At the r2SCAN-L level, rock-salt ScN [Fm-3m] shows a cell volume (8 atoms) of 91.02 Å³ and a volume per atom of 11.38 Å³.
According to PBE0, Th₇Rh₃ [P6₃mc] has a cell volume of 544.8 Å³, a number of formula units Z of 2 and a volume per atom of 27.24 Å³.
According to DFT-PBE, MgCuAsBr [P4/mmm] has a cell volume of 80.54 Å³ and a number of atoms in the cell of 4.
According to DFT-PBEsol, Sc₂RuSn [P4/mmm] has a cell volume of 76.83 Å³ and a number of formula units Z of 1.
At the MACE-MPA-0 (machine-learned potential) level, SrCd [Pm-3m] shows a cell volume (Z = 1) of 67.89 Å³.
At the DFT-PBEsol level, Au₃Ag₄In₅ [Cm] shows a cell volume (Z = 2) of 471.7 Å³.
At the DFT-r2SCAN level, MgMn₂HfO₆ [R3] shows a cell volume (hexagonal axes) of 321.9 Å³ and a number of atoms in the cell of 30.
According to DFT (LDA), Ga6P2BiSb3 [P3m1] has a cell volume (Z = 1) of 305.1 Å³ and a volume per atom of 25.42 Å³.